Calculated properties

Task: estimate the r2SCAN+rVV10 with HSE06 band edges result for Ho at the Te position (Ho$_{\mathrm{Te}}$) in ZnMoTeO$_6$ (space group P2$_1$2$_1$2, No. 18) (at the chemical potential limit most favorable to the defect).
Answer: E$_{form}$ (E$_F$ at midgap) 1.84 eV

Task: estimate the r2SCAN+rVV10 with HSE06 band edges result for Tl on the Li site (Tl$_{\mathrm{Li}}$) in Li$_3$TlTiS$_4$ (space group P-43m, No. 215) (at the chemical potential limit most favorable to the defect) (remark: further charges may be stable).
Answer: E$_{form}$ (E$_F$ at midgap) 0.31 eV

Q: What does r2SCAN with HSE06 band edges give for C at the N position (C$_{\mathrm{N}}$) in rocksaline MgMoN$_2$ (at the chemical potential limit most favorable to the defect)?
A: The E$_{form}$ (E$_F$ at midgap) is 0.21 eV.

Q: What does r2SCAN+rVV10 with HSE06 band edges give for a vacant Ag site (Va$_{\mathrm{Ag}}$) in AgMg$_2$AlTe$_4$ (space group I-42m, No. 121) (at the chemical potential limit most favorable to the defect) (remark: further charges may be stable)?
A: The E$_{form}$ (E$_F$ at midgap) is 0.08 eV.

Q: What does r2SCAN with HSE06 band edges give for a H interstitial (H$_{\mathrm{i}}$) in ordered In$_{0.25}$Ga$_{0.75}$N (space group Cm, No. 8) (at the chemical potential limit most favorable to the defect)?
A: The E$_{form}$ (E$_F$ at midgap) is 1.04 eV.

Task: estimate the r2SCAN with HSE06 band edges result for a H interstitial (H$_{\mathrm{i}}$) in Bi$_3$In$_5$S$_{12}$ (space group C2/m, No. 12) (at the chemical potential limit most favorable to the defect) (remark: further charges may be stable).
Answer: E$_{form}$ (E$_F$ at midgap) 0.33 eV

Q: What does r2SCAN with HSE06 band edges give for Ge vacancy in CaGe4O9 (space group C2) (site 4c at 0.22 0.29 0.32, in the growth that favours it most) (remark: further charges may be stable)?
A: The E$_{form}$ (E$_F$ at midgap) is 6.03 eV.

Q: What does r2SCAN with HSE06 band edges give for Ca on the Ga site (Ca$_{\mathrm{Ga}}$) in CaGa$_2$Se$_4$ (space group Fddd, No. 70) (Wyck. 32h, x/a = 0.08, y/b = 0.3, z/c = 0.25, allowed chemical potentials that minimize the defect's E$_f$) (remark: further charges may be stable)?
A: The E$_{form}$ (E$_F$ at midgap) is 1.24 eV.

Q: What does r2SCAN with HSE06 band edges give for a vacant H site (Va$_{\mathrm{H}}$) in ordered Na$_{0.5}$Li$_{0.5}$BNH$_5$ (space group P-1, No. 2) (2i site, fractional coordinates 0.47, 0.59, 0.62, in equilibrium with the competing phases the host would decompose into) (remark: further charges may be stable)?
A: The E$_{form}$ (E$_F$ at midgap) is 1.00 eV.

Q: What does r2SCAN with HSE06 band edges give for Zn at the Cu position (Zn$_{\mathrm{Cu}}$) in LiCuCO$_3$ (space group P2$_1$/c, No. 14) (at the chemical potential limit most favorable to the defect)?
A: The E$_{form}$ (E$_F$ at midgap) is 2.29 eV.

Q: What does r2SCAN+rVV10 with HSE06 band edges give for Ba on K's site in KCuS (space group Pnma) (in the growth that favours it most)?
A: The E$_{form}$ (E$_F$ at midgap) is 1.24 eV.

Task: estimate the r2SCAN with HSE06 band edges result for an O self-interstitial (O$_{\mathrm{i}}$) in Rb$_2$In$_2$(Te$_4$O$_{10}$)(TeO$_3$)$_2$ (space group P-1, No. 2) (at the chemical potential limit most favorable to the defect) (remark: further charges may be stable).
Answer: E$_{form}$ (E$_F$ at midgap) 1.76 eV

Task: estimate the r2SCAN+rVV10 with HSE06 band edges result for N at the Se position (N$_{\mathrm{Se}}$) in MgGa$_2$Se$_2$S$_2$ (space group R-3m, No. 166) (at the chemical potential limit most favorable to the defect).
Answer: E$_{form}$ (E$_F$ at midgap) 1.99 eV

Task: estimate the r2SCAN with HSE06 band edges result for interstitial H in Ba2TiSi2O8 (space group P4bm) (in the growth that favours it most).
Answer: E$_{form}$ (E$_F$ at midgap) 0.55 eV

Task: estimate the r2SCAN with HSE06 band edges result for a vacant Ag site (Va$_{\mathrm{Ag}}$) in Ag$_2$(NO$_3$)Br (space group Pnma, No. 62) (Wyckoff position 4c at (0.26, 0.25, 0.97), chemical potentials set by the host's decomposition phases) (remark: further charges may be stable; By its imaginary polar vibration the perfect crystal would distort at 0 K, and these numbers are for the undistorted form).
Answer: E$_{form}$ (E$_F$ at midgap) -0.18 eV

Q: What does r2SCAN+rVV10 with HSE06 band edges give for Fe at the In position (Fe$_{\mathrm{In}}$) in In$_2$Se$_3$ (space group Cc, No. 9) (Wyckoff position 4a at (0.03, 0.26, 0.5), chemical potentials most favourable to the defect)?
A: The E$_{form}$ (E$_F$ at midgap) is 0.46 eV.

Q: What does r2SCAN with HSE06 band edges give for Sm at the Sr position (Sm$_{\mathrm{Sr}}$) in Sr$_3$Ga$_2$O$_6$ (space group I4/mmm, No. 139) (Wyckoff position 2a at (0, 0, 0), chemical potentials most favourable to the defect)?
A: The E$_{form}$ (E$_F$ at midgap) is -1.26 eV.

Task: estimate the r2SCAN with HSE06 band edges result for P on Si's site in SiC (space group P63mc) (site 2b at 1/3 2/3 0.44, in the growth that favours it most) (remark: further charges may be stable).
Answer: E$_{form}$ (E$_F$ at midgap) 0.07 eV

Task: estimate the r2SCAN with HSE06 band edges result for As on S's site in Bi4Cu4S9 (space group Pnma) (site 4c at 0.19 0.25 0.25, in the growth that favours it most).
Answer: E$_{form}$ (E$_F$ at midgap) 0.79 eV

Task: estimate the r2SCAN+rVV10 with HSE06 band edges result for a vacant Te site (Va$_{\mathrm{Te}}$) in Cs$_2$Te$_2$ (space group Pbam, No. 55) (at the chemical potential limit most favorable to the defect).
Answer: E$_{form}$ (E$_F$ at midgap) 0.63 eV

Task: estimate the r2SCAN with HSE06 band edges result for a Ru self-interstitial (Ru$_{\mathrm{i}}$) in LiMg$_2$RuH$_7$ (space group P6$_3$/mmc, No. 194) (μ$_i$ fixed by the host's decomposition phases).
Answer: E$_{form}$ (E$_F$ at midgap) 1.81 eV

Task: estimate the r2SCAN+rVV10 with HSE06 band edges result for Sb at the Sn position (Sb$_{\mathrm{Sn}}$) in kesterite AgCuZnSnSe$_4$ (at the chemical potential limit most favorable to the defect).
Answer: E$_{form}$ (E$_F$ at midgap) 0.69 eV

Task: estimate the r2SCAN with HSE06 band edges result for Mg at the La position (Mg$_{\mathrm{La}}$) in Ba$_2$LaTaO$_6$ (space group P2$_1$/c, No. 14) (at the chemical potential limit most favorable to the defect).
Answer: E$_{form}$ (E$_F$ at midgap) 0.25 eV

Q: What does r2SCAN+rVV10 with HSE06 band edges give for a vacant Sr site (Va$_{\mathrm{Sr}}$) in SrCa$_8$As$_6$ (space group R-3, No. 148) (at the chemical potential limit most favorable to the defect)?
A: The E$_{form}$ (E$_F$ at midgap) is 0.59 eV.

Task: estimate the r2SCAN with HSE06 band edges result for Si on the Mg site (Si$_{\mathrm{Mg}}$) in MgSiAsP (space group I2$_1$2$_1$2$_1$, No. 24) (at the chemical potential limit most favorable to the defect).
Answer: E$_{form}$ (E$_F$ at midgap) 1.30 eV

Q: What does r2SCAN with HSE06 band edges give for a vacant O site (Va$_{\mathrm{O}}$) in Ti$_2$SnO$_6$ (space group P-31m, No. 162) (at the chemical potential limit most favorable to the defect) (remark: further charges may be stable)?
A: The E$_{form}$ (E$_F$ at midgap) is -0.34 eV.

Q: What does r2SCAN+rVV10 with HSE06 band edges give for Mg on Cu's site in Cu2MgSnTe4 (space group I-4) (site 2c at 0 0.5 0.25, in the growth that favours it most)?
A: The E$_{form}$ (E$_F$ at midgap) is 0.39 eV.

Q: What does r2SCAN with HSE06 band edges give for Cl at the S position (Cl$_{\mathrm{S}}$) in RhSnS (space group P2$_1$/c, No. 14) (at the chemical potential limit most favorable to the defect) (remark: further charges may be stable)?
A: The E$_{form}$ (E$_F$ at midgap) is 1.19 eV.

Task: estimate the r2SCAN+rVV10 with HSE06 band edges result for La vacancy in SrLaSbTe (space group R3m) (in the growth that favours it most) (remark: further charges may be stable).
Answer: E$_{form}$ (E$_F$ at midgap) 2.90 eV

Q: What does r2SCAN+rVV10 with HSE06 band edges give for Hg on the Cu site (Hg$_{\mathrm{Cu}}$) in CuHg$_2$AlSe$_4$ (space group I-4, No. 82) (at the chemical potential limit most favorable to the defect)?
A: The E$_{form}$ (E$_F$ at midgap) is 0.04 eV.

Task: estimate the r2SCAN with HSE06 band edges result for As at the Si position (As$_{\mathrm{Si}}$) in benitoite-type BaSi$_4$O$_9$ (6k site at (0.45, 0.03, 0.25), growth conditions most favorable to the defect).
Answer: E$_{form}$ (E$_F$ at midgap) 1.73 eV

Q: What does r2SCAN with HSE06 band edges give for Tb at the Cd position (Tb$_{\mathrm{Cd}}$) in K$_2$Cd(SeO$_3$)$_2$ (space group R-3m, No. 166) (at the chemical potential limit most favorable to the defect)?
A: The E$_{form}$ (E$_F$ at midgap) is 0.77 eV.